Simulation summary

| Formula | Space group | Functional | Surface ionization energy [eV] |
|---|---|---|---|
| (100)-oriented BaTeI surface | C2/m, monoclinic | rev-vdW-DF2 | 4.90 |